{"formula": "ScHf4N5", "sg": "I4/m", "case": "dilute Si solute", "xc": "r²SCAN", "remark": "it replaces N; with a chemical potential of -3.46 eV for the replaced atom", "enthalpy of solution from the pure element [eV]": 2.62}
{"formula": "cubic GaSc3N", "sg": "Pm-3m", "case": "isolated Hf solute atom", "xc": "r²SCAN", "remark": "it replaces Sc; with a chemical potential of -0.72 eV for the replaced atom", "enthalpy of solution from the pure element [eV]": -0.03}
{"formula": "AlB2-type TaB2", "sg": "P6/mmm", "case": "isolated Mn solute atom", "xc": "r²SCAN", "remark": "it replaces Ta; with a chemical potential of -1.32 eV for the replaced atom", "enthalpy of solution from the pure element [eV]": -0.67}
{"formula": "tetragonal In", "sg": "I4/mmm", "case": "isolated Al solute atom", "xc": "r²SCAN", "remark": "it replaces In", "enthalpy of solution from the pure element [eV]": 0.59, "enthalpy of solution at saturation [eV]": 0.59, "solute-induced volume change [Å³ per solute atom]": -8.6}
{"formula": "cubic Ga3Ni20B6", "sg": "Fm-3m", "case": "isolated Cu solute atom", "xc": "r²SCAN", "remark": "it replaces Ga; with a chemical potential of -1.01 eV for the replaced atom", "enthalpy of solution from the pure element [eV]": -0.26}
{"formula": "orthorhombic MoHfN2", "sg": "Pnma", "case": "isolated Ta solute atom", "xc": "r²SCAN", "remark": "it replaces Mo; with a chemical potential of 0.0 eV for the replaced atom", "enthalpy of solution from the pure element [eV]": -1.34}
{"formula": "YMgAg", "sg": "P-62m", "case": "dilute Cu solute", "xc": "r²SCAN", "remark": "it replaces Ag; with a chemical potential of -0.63 eV for the replaced atom", "enthalpy of solution from the pure element [eV]": -0.38}
{"formula": "tetragonal VTiN2", "sg": "P4/mmm", "case": "isolated Cu solute atom", "xc": "r²SCAN", "remark": "it replaces V; with a chemical potential of -1.68 eV for the replaced atom", "enthalpy of solution from the pure element [eV]": 1.59}
{"formula": "rutile IrO2", "case": "isolated Mn solute atom", "xc": "r²SCAN", "remark": "it replaces Ir; with a chemical potential of -0.65 eV for the replaced atom", "enthalpy of solution from the pure element [eV]": -3.50}